DFT results

A Co(i) center in lanthanum-oxygen glass (40 at.% La and 60 at.% O) was studied in HSE06 hybrid DFT (remark: this method missed its lab check; a learned potential made the glass; only 2 of 5 sites gave a value), where its standard deviation over sites of the vertical level above valence band (charge +2 to +1) equals 0.14 eV.